PBEsol, from the optical spectrum run on Y2MgSn (#225), wavelength: 633, thickness: 10 finished: intraband plasma frequency = 3.67 eV